Formula	Space group	System	Theory	Hole mobility calculated with full matrix elements [cm² V⁻¹ s⁻¹]
Al5 As3 Se3	Cm	carriers: holes	full matrix elements in PBEsol, on HSE06's bands	9